Computed values

r2SCAN predicts that a dilute B solute on Ge's site in Cu2Sb-type MnAlGe in P4/nmm has a solution energy E_sol at solute saturation of 1.42 eV, a solute misfit volume of -13.2 Å³ per solute atom and a solute magnetic moment of -0.2 Bohr magnetons.

r2SCAN predicts that CuInF4 in P-43m (at 4 GPa) has an atomic volume of 15.7 Å³/atom.

DD-RSH-CAM predicts that sulfur at the oxygen position (S_O) in orthorhombic V2O5 in #62 (site 4c at 0.29 0.25 0.88) (remark: further charges may be stable) has an ε(4+/0) − Ev of 3.02 eV and an Ec − ε(4+/0) of 1.90 eV.

r2SCAN predicts that PbRuF6 in P-1 has an average Bader charge of Pb of 1.69 e, an average Bader charge of Ru of 2.22 e and an average Bader charge of F of -0.65 e.

HSE06 gives triclinic CaSi2B2O8 (1-10) in #2 (terminated by 2 B over CaO4, from the bulk band edges) a valence band maximum below the vacuum level of 7.20 eV.

TM gives tetragonal Hf2CB in #141 (on the lattice of Hf2CN) an average DOS within approximately ±0.2 eV of the Fermi level of 0.299 states/eV per atom.

r²SCAN with HSE06 band edges predicts that Ta3Si on amorphous Al2O3 (remark: a learned potential made the glass; doubtful) has a Schottky barrier Φp of 4.454 eV.

r²SCAN + spin-orbit coupling gives electrons in YPSe3S in P-1 a Seebeck coefficient S at T = 300 K and doping concentration 1e+18 cm⁻³ of -544 μV K⁻¹, a Seebeck coefficient S at T = 300 K and doping concentration 1e+19 cm⁻³ of -347 μV K⁻¹, a Seebeck coefficient S at T = 300 K and doping concentration 1e+20 cm⁻³ of -165 μV K⁻¹ and a Seebeck coefficient S at T = 300 K and doping concentration 1e+21 cm⁻³ of -45 μV K⁻¹.

r2SCAN gives orthorhombic Y4BS3 in #65 a N(EF) of 0.25 per eV per atom.

r2SCAN gives Ti3Ir2Au3 in P-62m an optical reflectivity R at 450 nm of 50 %, an optical reflectivity R at 550 nm of 54 %, an optical reflectivity R at 633 nm of 54 % and an optical reflectivity R at 650 nm of 55 %.

r2SCAN predicts that tetragonal CaYZn in #107 has a ρλ along the worst axis of 20.7 ×10⁻¹⁶ Ω m².

PBEsol gives tetragonal LaMg2Zn2 in #139 (remark: doubtful: the cell is unstable against strain in DFT) an elastic tensor component C11 of 39.57 GPa, an elastic tensor component C12 of 75.15 GPa, an elastic tensor component C13 of 44.69 GPa, an elastic tensor component C33 of 76.74 GPa and an elastic tensor component C44 of 33.66 GPa.

r2SCAN gives Zr6MoIn in R-3 a color coordinate L* of 81, an a* value of -1, a CIELAB b* (+ yellow, − blue) of 3 and a C* (CIELAB color) of 4.

r2SCAN predicts that tetragonal TiCuSn4 in #124 has a formation energy per atom of 0.02 eV/atom.

r2SCAN gives tetragonal TiVMoRh in #99 an Im ε_inter at ħω = 3 eV of 22 and an Im ε_inter at ħω = 5 eV of 12.

r²SCAN+rVV10 gives monoclinic Ag2TaF8 in #12 a stiffness matrix element C44 of 5.2 GPa, a stiffness matrix element C55 of 16.0 GPa, a stiffness matrix element C66 of 0.7 GPa, a stiffness matrix element C15 of -10.3 GPa, a stiffness matrix element C25 of -0.1 GPa and a stiffness matrix element C35 of -21.5 GPa.